Calculated properties

When BaCaVF6 in #163 is calculated with hybrid DFT (HSE06), the max abs(m) in V atomic spheres is 2.29 μ_B.